When orthorhombic Pm2GaSbO7 (space group Imma) is calculated with r2SCAN, the distance to the next valence band is 0.08 eV.

We ran r²SCAN+rVV10 on cubic Cs2CdZnCl6 (space group Fm-3m) and found that its distance to the next valence band is 0.00 eV.

When orthorhombic Tl2InAt3 (space group Immm) is calculated with r²SCAN+rVV10, the distance to the next valence band is 0.82 eV.

When tetragonal Cu2InBSe4 (space group I-4) is calculated with r2SCAN, the distance to the next valence band is 0.00 eV.

We ran r2SCAN on KAuS5 (space group Ibam) and found that its distance to the next valence band is 0.00 eV.

We ran r2SCAN on orthorhombic gallium orthotantalate (GaTaO4) (space group Pna2_1) and found that its distance to the next valence band is 0.00 eV.

We ran r2SCAN on cubic ZrAuIn (space group F-43m) and found that its distance to the next valence band is 0.00 eV.

When rhombohedral MgZr(BO3)2 (space group R-3) is calculated with r2SCAN, the distance to the next valence band is 0.17 eV.

When rhombohedral Tm6WO12 (space group R-3) is calculated with r2SCAN, the distance to the next valence band is 0.00 eV.

When Cs2Ag2ZrS4 (space group C222) is calculated with r²SCAN+rVV10, the distance to the next valence band is 0.14 eV.

When rhombohedral Cu2MgSn3S8 (space group R-3m) is calculated with r2SCAN, the distance to the next valence band is 0.00 eV.

When rhombohedral Li2TlSbCl6 (space group R-3) is calculated with r²SCAN+rVV10, the distance to the next valence band is 1.67 eV.

When orthorhombic YNbON2 (space group Pmc2_1) is calculated with r2SCAN, the distance to the next valence band is 0.00 eV.

When orthorhombic BeBr2·H2O (space group Cmc2_1) is calculated with r²SCAN+rVV10, the distance to the next valence band is 0.37 eV.

When orthorhombic Ca3PbPo4 (space group Pmmm) is calculated with r²SCAN+rVV10, the distance to the next valence band is 0.75 eV.

When monoclinic BiInS3 (space group P2_1/m) is calculated with r²SCAN+rVV10, the distance to the next valence band is 0.08 eV.

We ran r²SCAN+rVV10 on YZnInTe3 (space group Cmcm) and found that its distance to the next valence band is 0.46 eV.

When cubic Rb2SeCl6 (space group Fm-3m) is calculated with r²SCAN+rVV10, the distance to the next valence band is 0.33 eV.

When triclinic K2AuInCl6 (space group P1) is calculated with r²SCAN+rVV10, the distance to the next valence band is 0.14 eV.

We ran r²SCAN+rVV10 on CsHgCl3 (space group P32) and found that its distance to the next valence band is 0.00 eV.

We ran r²SCAN+rVV10 on orthorhombic Rb2SeS2 (space group Cmc2_1) and found that its distance to the next valence band is 0.17 eV.

We ran r²SCAN+rVV10 on monoclinic C12H21NO2 (space group Cc) and found that its distance to the next valence band is 0.01 eV.

When rhombohedral Li2Mg3Si2 (space group R3m) is calculated with r2SCAN, the distance to the next valence band is 0.00 eV.

When C6H10N8S2 (space group C2/c) is calculated with r²SCAN+rVV10, the distance to the next valence band is 0.00 eV.

We ran r2SCAN on orthorhombic RbAg2Pb2F7 (space group Immm) and found that its distance to the next valence band is 0.00 eV.

We ran r2SCAN on cubic Na6ZnF8 (space group Fm-3m) and found that its distance to the next valence band is 0.00 eV.

We ran r2SCAN on Rb4GeO4 (space group P21/c) and found that its distance to the next valence band is 0.00 eV.

When orthorhombic CsIn2Cl3 (space group Pmc2_1) is calculated with r²SCAN+rVV10, the distance to the next valence band is 0.23 eV.

We ran r2SCAN on rhombohedral Rb2CeZn3F12 (space group R-3m) and found that its distance to the next valence band is 0.90 eV.

We ran r²SCAN+rVV10 on monoclinic CsPaOS2 (space group P2_1/m) and found that its distance to the next valence band is 0.14 eV.

When CaAl2S4 (space group Cccm) is calculated with r2SCAN, the distance to the next valence band is 0.00 eV.

We ran r²SCAN+rVV10 on K3Pm2TbTe6 (space group C2/m) and found that its distance to the next valence band is 0.00 eV.